First-principles data

Crystal	Theory	Remark	Result
hexagonal Hf(10-11)/cubic SrZrO$_3$(110) stack	r²SCAN+rVV10	this method failed a lab check: work of separation	work of separation 2.24 J/m²
fcc Cu(111)/cubic NbN(100) stack	r²SCAN+rVV10	-	work of separation 2.01 J/m²; shortest distance across 2.15 Å; contact potential 1.62 eV
body-centered cubic Nb(100)/cubic LaRh$_2$(100) stack, fit 4	r²SCAN+rVV10	-	work of separation 4.25 J/m²; shortest distance across 2.46 Å; contact potential -0.339 eV
trigonal ZrS$_2$(0001)/cubic Rb$_2$S(111) stack	r²SCAN+rVV10	-	work of separation 0.333 J/m²; shortest distance across 3.22 Å; interface dipole 2.58 eV
Sr$_2$TiO$_4$(001)–Bi(0001) interface	r²SCAN+rVV10	this method failed a lab check: a work of adhesion's change between two substrates	work of separation 0.36 J/m²; work of adhesion (at most twice the metal's surface energy) 0.36 J/m²; contact angle 81 degrees
hexagonal LaSeF(10-12)/tetragonal BaTiO$_3$(110) stack, fit 2	r²SCAN+rVV10	-	work of separation 1.44 J/m²; shortest distance across 2.23 Å; interface dipole 0.294 eV
cubic InSb(110)/mullite-type Bi$_2$Al$_4$O$_9$(010) stack	r²SCAN+rVV10	-	work of separation 0.22 J/m²; shortest distance across 2.27 Å; interface dipole 0.54 eV
orthorhombic AlO$_2$H(100)/cubic Ge(100) stack	r²SCAN+rVV10	-	work of separation 0.556 J/m²; shortest distance across 2.15 Å; interface dipole -0.918 eV
P4/mmm FeNi(100) on P-3m1 La2O3(0001)	r²SCAN+rVV10	this method failed a lab check: work of separation	work of separation 1.83 J/m²
orthorhombic inverse perovskite Sr$_3$SiO(100)/rhombohedral ZnTiO$_3$(10-14) stack	r²SCAN+rVV10	-	work of separation 1.45 J/m²; shortest distance across 2.31 Å
Pm-3m PdCu3(100) on P6/mmm SrAg5(11-21)	r²SCAN+rVV10	-	work of separation 2.55 J/m²; shortest distance across 2.59 Å; contact potential 1.25 eV
trigonal Pr$_2$O$_3$(0001)/wurtz-stannite AgCd$_2$GaS$_4$(010) stack	r²SCAN+rVV10	-	work of separation 1.04 J/m²; shortest distance across 2.22 Å; interface dipole -1.20 eV